First-principles data

When Li2MoO4 (Fd-3m) is calculated with PET-OMAD-S (machine-learned potential), the polycrystalline longitudinal sound velocity is 5.966 km/s, the transverse sound velocity vt of the polycrystalline aggregate is 3.364 km/s and the Debye temperature from elastic constants is 507.9 K. When Li₂CuMo₂O₈ (P-1, no. 2) is calculated with DFT-PBE, the polycrystalline longitudinal sound velocity is 4.705 km/s, the transverse sound velocity vt of the polycrystalline aggregate is 2.816 km/s and the Debye temperature from elastic constants is 411.8 K.